[r2SCAN meta-GGA] FePd₂Pt [P4/mmm, no. 123]: V/N = 14.4 Å3/atom
[r2SCAN meta-GGA] NbMnFeSn [F-43m, no. 216]: enthalpy of formation = 0.00 eV/atom
[r²SCAN+U+rVV10] AgMnSbO₄F₂ [P-1, no. 2]: calculated band gap = 0.96 eV
[r²SCAN+rVV10] La₂MgSb₂ [P4/mbm, no. 127]: solar absorptance of an opaque sample = 54 %, VLT (10 nm film) = 30 %, width of the hyperbolic region = 0.00 eV, mean ε2 over 800–2500 nm (interband only, no Drude term) = 14
[r²SCAN shifted to the HSE06 gap+SOC] Pb2(HF2)(PF6)F2 [P-1]: index of refraction at 33° to the b-axis for a wavelength of 589 nm = 1.63, RI at 589 nm (54° from the c axis) = 1.65, refractive index at 589 nm for light polarized at 33° to a = 1.67
[r²SCAN+SOC] AsSeS [C2/m, no. 12] (remark: The undoped crystal's own electrons and holes change the coefficient by 10 μV/K or more up to 10¹⁹ per cm³ at 600 K and up to 10²⁰ at 900 K, and the second set's often at heavier doping and lower temperature too. Those values, of which some even have their sign reversed, hang on the gap, and on giving electrons and holes the same relaxation time. r2SCAN usually makes a gap too narrow. HSE06 gives these bands a gap of 0.69 eV): ratio of electrical conductivity to relaxation time along the highest-conductivity axis at room temperature without doping = 0.0071 ×10¹⁸ per Ω m s, ratio of electrical conductivity to relaxation time along the highest-conductivity axis at 600 K without doping = 0.61 ×10¹⁸ per Ω m s, ratio of electrical conductivity to relaxation time along the highest-conductivity axis at 900 K without doping = 3.6 ×10¹⁸ per Ω m s, intrinsic conductivity per relaxation time σ/τ at room temperature along the second most conductive axis = 0.0040 ×10¹⁸ per Ω m s, intrinsic conductivity per relaxation time σ/τ at 600 K along the second most conductive axis = 0.31 ×10¹⁸ per Ω m s, intrinsic conductivity per relaxation time σ/τ at 900 K along the second most conductive axis = 1.6 ×10¹⁸ per Ω m s
[r²SCAN with HSE06 band edges] α-Mg2V2O7 [P21/c], O vacancy, site 4e at 0.25 0.14 0.68, in the growth that favours it most (remark: further charges may be stable): formation energy (charge +2, Fermi level at VBM) = -3.23 eV, formation energy (charge +1, Fermi level at VBM) = -0.74 eV, formation energy (charge 0, Fermi level at VBM) = 2.84 eV
[HSE06 hybrid DFT] ZnAlSbTe [R3m], Fe on Zn's site: acceptor ionization energy (-/0) = 1.47 eV, (-/0) acceptor level below the conduction band = 0.58 eV
[r2SCAN meta-GGA] ZrAgZn₁₄ [Amm2, no. 38]: real part of the relative permittivity at 633 nm = -13, imaginary part of the dielectric function at 633 nm = 35
[r²SCAN+rVV10] PrCd(110) (Pm-3m)/NaCl(110) (Fm-3m), lattice match 3: closest atomic contact across the interface = 3.02 Å, interfacial dipole shift = 1.51 eV
[r2SCAN meta-GGA] Nb12Sn3Bi [Pmmm]: lightness (L*) = 79, a* value = 1, yellowness (b*) = 1, chroma C* = 1
[MEAM (force field)] L12 PtNi₃, (001)-plane biaxial strain: +1%: lowest ω_opt(Γ) (< 0 if imaginary) = 155.7 1/cm
[r2SCAN meta-GGA] YRh₃Si₂ [Imma, no. 74]: resistivity at room temperature with current parallel to a = 12 μΩ·cm, b-axis resistivity at room temperature = 44 μΩ·cm, resistivity parallel to c at room temperature = 45 μΩ·cm
[r2SCAN meta-GGA] Y3IrPt2Sn3 [P-62m]: interband ε2 at 3 eV = 17, interband ε2 at 5 eV = 9.3
[r²SCAN shifted to the HSE06 gap] Ge₃N₄ [I-43d, no. 220]: direct absorption edge (α = 10 μm⁻¹) = 5.22 eV, direct contribution to the absorption coefficient at 589 nm = 0.00 per μm, ideal solar cell efficiency η (thickness L = 0.5 μm, direct absorption) = 1.3 %
[HSE06 hybrid DFT] AgMgF₃ [R-3c, no. 167], (01-12) face, F-terminated, with Mg beneath, from the bulk band edges: VBM depth below vacuum = 7.50 eV
[r2SCAN meta-GGA] MgCu₂Ge [Cmcm, no. 63]: Cu 3d partial density of states at the Fermi level per eV per Cu atom = 0.11, Ge 4s partial density of states at the Fermi level per eV per Ge atom = 0.056, Ge 4p partial density of states at the Fermi level per eV per Ge atom = 0.47
[r²SCAN+rVV10] RbCdBr₃ [Pnma, no. 62]: root-mean-square displacement of bromine atoms along a at 298 K = 0.149 Å, r.m.s. amplitude of vibration of bromine parallel to the b axis at 298 K = 0.143 Å, square root of the c-axis mean-square displacement (MSD) of Br at 298 K = 0.141 Å
[r2SCAN meta-GGA] WIr2Al8 [Immm] (remark: metallic, and in good metals electrons carry most of the heat): ratio of bulk to shear moduli (K/G) = 1.62, longitudinal wave velocity = 6.17 km/s, sound velocity vT (shear mode) = 3.59 km/s, mean sound speed = 3.98 km/s, ΘD = 480 K, minimum lattice contribution to the thermal conductivity = 1.2 W/m-K
[r2SCAN meta-GGA] SrPdZnSi₂ [I-4m2, no. 119]: wavelength of the reflectance dip = 670 nm, reflectance at the dip = 35 %
[MACE-MPA-0 (machine-learned potential)] ZrCuAuZn [F-43m, no. 216]: compression modulus = 120 GPa
[r²SCAN+rVV10 with HSE06 band edges] Fm-3m SnF3(100) on F-43m YNiBi(100): valence band discontinuity ΔEv (positive if higher in SnF₃) = -3.39 eV, conduction band discontinuity ΔEc (positive if higher in SnF₃) = 0.366 eV
[r2SCAN meta-GGA] LiB [P63/mmc]: compression modulus = 72 GPa; vs observed: bulk modulus 48 GPa
[r2SCAN meta-GGA] BaSc₂S₄ [Pnma, no. 62]: compression modulus = 72 GPa
[r2SCAN meta-GGA] monoclinic AlNbO₄, neutral oxygen vacancy, 4i site at (0.36, 0, 0.3), O-rich conditions: unrelaxed E_form = 6.17 eV, total magnetic moment change ΔM = 0.0 μB
[r²SCAN+rVV10] C₅H₁₀N₇NaO₂ [P-1, no. 2]: ratio of bulk to shear moduli (K/G) = 2.32, longitudinal wave velocity = 4.65 km/s, sound velocity vT (shear mode) = 2.44 km/s, mean sound speed = 2.72 km/s, ΘD = 389 K, minimum lattice contribution to the thermal conductivity = 1.2 W/m-K
[r²SCAN+rVV10] CrZr₃S₈ [R-3m, no. 166], absolute temperature 600 K: median group speed of heat-carrying modes in the direction of poorest heat conduction = 2.1 km/s, median heat-carrier lifetime in the least thermally conductive direction = 11 ps
[r²SCAN with HSE06 band edges] Hf₃Ta in contact with SiO₂ (remark: a learned potential made the glass; doubtful): hole injection barrier = 5.528 eV
[r²SCAN+rVV10 with HSE06 band edges] RbPaS3 [Pm-3m], interstitial Rb, in the growth that favours it most (remark: further charges may be stable): formation energy (charge +1, Fermi level at VBM) = 0.36 eV, formation energy (charge 0, Fermi level at VBM) = 2.09 eV
[r2SCAN meta-GGA] Pd₂CuAu₃ [Cmmm, no. 65]: g(EF) = 0.37 per eV per atom
[r²SCAN+rVV10] Ba₂AgAs [Fm-3m, no. 225], absolute temperature 300 K: third-order force as a percentage of the second-order force for classical thermal displacements = 24, four-phonon scattering as a percentage of all scattering of heat-carrying phonons = 13, wave-like tunneling share of κL in percent = 8
[r2SCAN meta-GGA] TiAl4 [I4/m], (121) surface: surface energy = 1.19 J/m^2